First-principles data

* double perovskite barium lutetium tantalate: r²SCAN theoretical minimum vertical band gap in the presence of SOC 3.73 eV
* tetragonal LiPaN2 (I41/amd, No. 141): r²SCAN theoretical minimum vertical band gap in the presence of SOC 1.52 eV
* monoclinic Sr(NH3)2I2 (C2/m, No. 12): r2SCAN+rVV10 theoretical minimum vertical band gap in the presence of SOC 4.10 eV
* monoclinic C7H5ClO2Os (P21/c, No. 14): r2SCAN+rVV10 theoretical minimum vertical band gap in the presence of SOC 3.31 eV
* Cs5K3I8 (R-3m): r2SCAN+rVV10 theoretical minimum vertical band gap in the presence of SOC 4.08 eV
* monoclinic Tl2CeS3 (C2/m, No. 12): r2SCAN+rVV10 theoretical minimum vertical band gap in the presence of SOC 0.47 eV
* monoclinic LiRaBiSe3 (P21/m, No. 11): r2SCAN+rVV10 theoretical minimum vertical band gap in the presence of SOC 1.18 eV
* monoclinic In5IBr4 (C2/m, No. 12): r2SCAN+rVV10 theoretical minimum vertical band gap in the presence of SOC 1.00 eV